Simulation summary

With r2SCAN, we obtain for La4IrAl (space group F-43m) a lanthanum 5d density of states at the Fermi energy per eV per lanthanum atom of 1.00, a lanthanum 4f density of states at the Fermi energy per eV per lanthanum atom of 0.11, an iridium 5d density of states at the Fermi energy per eV per iridium atom of 0.29 and an aluminum 3p density of states at the Fermi energy per eV per aluminum atom of 0.42. With r2SCAN, we obtain for a (10-13) slab of Ba3(BO3)As (space group P63/mmc) (half a layer of As termination above BaO3, from the bulk band edges) a conduction band minimum below the vacuum level of 1.44 eV. Calculations on Sc2Ti4Sn3N3 (space group C2/c) with r2SCAN yield a scandium 3d density of states at the Fermi energy per eV per scandium atom of 0.48, a titanium 3d density of states at the Fermi energy per eV per titanium atom of 1.09, a tin 5s density of states at the Fermi energy per eV per tin atom of 0.039, a tin 5p density of states at the Fermi energy per eV per tin atom of 0.25 and a nitrogen 2p density of states at the Fermi energy per eV per nitrogen atom of 0.065. Calculations on TlYGeS4 (space group P21/m) with r2SCAN+rVV10 yield an absolute value of eQV_zz/h at the germanium nucleus of 13.2 MHz and a position of the highest-frequency peak in the germanium NQR spectrum of 2.20 MHz. Calculations on Sr(111) bonded to pseudobrookite-structured Ta3N5(110) with r2SCAN+rVV10 with HSE06 band edges yield a Schottky barrier Φn of 0.17 eV. Calculations on NbGe (space group Cmcm) with r2SCAN yield an ε′(633 nm) of 8.9 and an imaginary relative permittivity (2nk) at 633 nm of 23. Calculations on Cu2SnS3 (space group Cc) with HSE06 yield a theoretical min. direct gap of 0.58 eV, a theoretical band gap with SOC of 0.57 eV and a theoretical Eg^dir (with SOC) of 0.57 eV. Calculations on Sr2TaPt7P3 (space group I-4m2) with r2SCAN yield a plasma frequency ωp of 2.66 eV, an RMS Fermi velocity of 3.29 ×10⁵ m/s, an electrical resistivity times electron MFP of 26.2 ×10⁻¹⁶ Ω m², a smallest principal plasma frequency of 1.94 eV, a maximum Drude plasma frequency of 2.96 eV and a resistivity scaling figure of merit ρλ for the best axis of 21.9 ×10⁻¹⁶ Ω m².